{"compound": "In₂WO₄", "space_group": "P2₁2₁2₁, no. 19", "system": "(112) slab", "method": "r2SCAN+rVV10", "remark": "perhaps lowered by a distortion", "specific surface energy [J/m²]": 0.5}
{"compound": "rock salt NdBi", "system": "(110) slab, NdBi-terminated, with NdBi beneath", "method": "r2SCAN+rVV10", "specific surface energy [J/m²]": 1.1}
{"compound": "K₃MoN₃", "space_group": "Cmcm, no. 63", "system": "(100) slab", "method": "r²SCAN", "specific surface energy [J/m²]": 0.5}
{"compound": "CaVO₃", "space_group": "R3̄c, no. 167", "system": "(011̄8) slab, O-terminated, with CaVO beneath", "method": "r²SCAN", "specific surface energy [J/m²]": 1.0}
{"compound": "Hg₃Bi₄Sb₂", "space_group": "P1̄, no. 2", "system": "(001) slab, Sb-terminated, with Hg₂Bi₃ beneath", "method": "r2SCAN+rVV10", "specific surface energy [J/m²]": 0.4}
{"compound": "Ca₃Ag₂Ga₉", "space_group": "Pmmn, no. 59", "system": "(011) slab", "method": "r²SCAN", "specific surface energy [J/m²]": 0.9}
{"compound": "LaBiO3", "space_group": "R-3", "system": "(10-11) surface, 10.2 Å film", "method": "SCAN", "remark": "doubtful: it includes the strain energy of another functional's geometry", "specific surface energy [J/m²]": 0.8}
{"compound": "GdVO₄", "space_group": "I4₁/amd, no. 141", "system": "(310) slab", "method": "r²SCAN", "specific surface energy [J/m²]": 0.8}
{"compound": "Be₂TeSe", "space_group": "Pna2₁, no. 33", "system": "(100) slab", "method": "r²SCAN", "specific surface energy [J/m²]": 0.4}
{"compound": "CaZrGeO5", "space_group": "P-1", "system": "(110) surface, ending in 2 O over O", "method": "r²SCAN", "specific surface energy [J/m²]": 0.9}
{"compound": "La₅SiTe₄", "space_group": "I4/m, no. 87", "system": "(110) slab, 14.2-Å-thick slab", "method": "PBEsol", "specific surface energy [J/m²]": 0.6}
{"compound": "AlB2-type NbB₂", "system": "(112̄2) slab", "method": "r²SCAN", "specific surface energy [J/m²]": 2.0}
{"compound": "Mg4TiN4", "space_group": "P-1", "system": "(-221) surface, ending in MgN (out of Mg4TiN4) over Mg3TiN3 (out of Mg4TiN4) and Mg4TiN4", "method": "r²SCAN", "specific surface energy [J/m²]": 2.1}
{"compound": "Al₅GeP₄", "space_group": "R3m, no. 160", "system": "(112̄6) slab", "method": "r²SCAN", "specific surface energy [J/m²]": 1.0}
{"compound": "TaWMo2C4", "space_group": "P3m1", "system": "(11-20) surface, 4.4 Å film", "method": "r2SCAN+SOC", "remark": "doubtful: it includes the strain energy of another functional's geometry", "specific surface energy [J/m²]": 3.5}
{"compound": "chalcopyrite CuGaS₂", "space_group": "I4̄2d, no. 122", "system": "(101) slab", "method": "r²SCAN", "specific surface energy [J/m²]": 0.6}
{"compound": "FeVO₄-II", "system": "(001) slab, terminated by a half-occupied layer of Fe, with O beneath", "method": "r2SCAN+U", "specific surface energy [J/m²]": 0.8}
{"compound": "Sc₁₁Os₄", "space_group": "Fm3̄m, no. 225", "system": "(100) slab", "method": "r²SCAN", "specific surface energy [J/m²]": 1.6}
{"compound": "Rb2Cd2OSe2", "space_group": "C2/m", "system": "(010) surface, 8.5 Å film", "method": "MACE-MPA-0 (machine-learned potential)", "specific surface energy [J/m²]": 0.4}
{"compound": "Ba₃Sb₂Te₆", "space_group": "R3̄c, no. 167", "system": "(112̄3) slab", "method": "r²SCAN", "remark": "perhaps lowered by a distortion", "specific surface energy [J/m²]": 0.2}
{"compound": "Ba₃LaO₄", "space_group": "C2/m, no. 12", "system": "(010) slab, 3.8-Å-thick slab", "method": "vdW-DF-cx", "remark": "doubtful: it includes the strain energy of another functional's geometry", "specific surface energy [J/m²]": 0.9}
{"compound": "Hf₂Ru₅Ga₂", "space_group": "Cmcm, no. 63", "system": "(191) slab", "method": "r²SCAN", "specific surface energy [J/m²]": 2.2}
{"compound": "Sc₅S₇", "space_group": "C2/m, no. 12", "system": "(101) slab, S-terminated, with S, S and Sc beneath", "method": "r²SCAN", "specific surface energy [J/m²]": 0.6}
{"compound": "Li₄MgAu", "space_group": "P3m1, no. 156", "system": "(101̄1) slab", "method": "r²SCAN", "specific surface energy [J/m²]": 0.6}